Within r2SCAN meta-GGA, RaGeO3 (space group P2_12_12_1, #19) is found to have a formation energy relative to the convex hull of 5 meV atom⁻¹, an E_coh of 5.20 eV/atom, a crystallographic density D_x of 6.34 g/cm^3 and an energy of formation including the spin-orbit interaction of -2.430 eV/atom.